DFT results

Crystal & Space group & Functional & Colour CIELAB (L*) & Colour CIELAB (a*) & Colour CIELAB (b*) & Colour CIELAB (C*) \\
\hline
HfZr3Si4 & Pm & r²SCAN & 75 & 2 & 5 & 5 \\